formula  symmetry  method  DOS(E_F) [per eV per atom]
Pt7InB2  C222  r2SCAN  0.39
Hf3Fe4Al  P4/mmm  r2SCAN  0.32
Mg5VRh6  Cmmm  r2SCAN  0.47
Co3Ga  I4/mmm  r2SCAN  0.57
YAuZn3  P21/m  r2SCAN  0.38
BaAgGa  P213  r2SCAN  0.24
PdPtGa2  P21  r2SCAN  0.22
half-Heusler NbCoSb  -  r2SCAN  1.14
Zr2CoCu  P4/mmm  r2SCAN  0.69
LiCeGe2  Pnma  r2SCAN  0.27
Ca4Au3Ga  Pmm2  r2SCAN  0.64
Ir5In2B4  Cm  r2SCAN  0.27
Ca3Pd4Ge4  I-43m  r2SCAN  0.47
La4RuRh  P21/c  r2SCAN  0.69
Sr2Pt3Cu  R-3m  r2SCAN  0.49
BaLaPd2In4  Amm2  r2SCAN  0.55